[GGA-PBEsol] intermetallic Be5Pt in F-43m, +3.38% shear, axes [001] and [110]: frequency of the lowest Γ-point optical mode (negative values denote imaginary frequencies) = 266.4 cm-1
[PET-OMat-S (machine-learned potential)] Hf2OSi in P63/mmc, +0.5% (0001) biaxial strain: frequency of the lowest Γ-point optical mode (negative values denote imaginary frequencies) = 56.14 cm-1
[r²SCAN] Ba2Ga2O5 (barium gallium oxide) in C2/m: frequency of the lowest Γ-point optical mode (negative values denote imaginary frequencies) = 72.08 cm-1, one-third of the trace of the high-frequency dielectric tensor = 3.843, mean long-wavelength refractive index = 1.960
[Stillinger-Weber (force field)] Cd3SeTe5Zn3 in P3m1, +3% uniaxial strain parallel to [0001]: frequency of the lowest Γ-point optical mode (negative values denote imaginary frequencies) = 28.02 cm-1
[PET-OMAD-S (machine-learned potential)] Pb6CdTe7 (lead cadmium telluride) in I4/mmm: frequency of the lowest Γ-point optical mode (negative values denote imaginary frequencies) = -34.36 cm-1
[HSE06] Cd2O4Si in I4/mmm, lattice parameters set to Sr2SiO4 values: frequency of the lowest Γ-point optical mode (negative values denote imaginary frequencies) = -65.29 cm-1
[r²SCAN] Pt3Au2Cu in P-3m1, -1.5% uniaxial strain along [1-100], other dimensions held: frequency of the lowest Γ-point optical mode (negative values denote imaginary frequencies) = 26.93 cm-1
[HSE06] Mg3SeTe2 in Immm: frequency of the lowest Γ-point optical mode (negative values denote imaginary frequencies) = 52.54 cm-1
[HSE06] GeSiW in P3212, lattice parameters set to TaSiGe values: frequency of the lowest Γ-point optical mode (negative values denote imaginary frequencies) = 109.1 cm-1
[HSE06] SrMg2H6 in P-31m, -2.25% biaxial strain in the (11-20) plane: frequency of the lowest Γ-point optical mode (negative values denote imaginary frequencies) = 88.42 cm-1
[GGA-PBEsol] ILi2O6Y in R-3, pressurized to 8 GPa: frequency of the lowest Γ-point optical mode (negative values denote imaginary frequencies) = 162.6 cm-1, one-third of the trace of the high-frequency dielectric tensor = 3.732, mean long-wavelength refractive index = 1.932, birefringence n_∥ − n_⊥ relative to the optic axis = 0.029
[HSE06] ScNi4Cu in F-43m: frequency of the lowest Γ-point optical mode (negative values denote imaginary frequencies) = 121.6 cm-1
[r²SCAN] intermetallic CaCu4Cd in F-43m, lattice parameters set to CaCu4In values: frequency of the lowest Γ-point optical mode (negative values denote imaginary frequencies) = 97.23 cm-1
[r²SCAN] O4Ra3Se2Sr3 in P-1: frequency of the lowest Γ-point optical mode (negative values denote imaginary frequencies) = 44.90 cm-1, one-third of the trace of the high-frequency dielectric tensor = 4.093, mean long-wavelength refractive index = 2.023
[GGA-PBEsol] La2NiZn in Amm2: frequency of the lowest Γ-point optical mode (negative values denote imaginary frequencies) = 49.03 cm-1
[GGA-PBEsol] SrTiO3 (strontium titanium oxide) in R-3: frequency of the lowest Γ-point optical mode (negative values denote imaginary frequencies) = 134.9 cm-1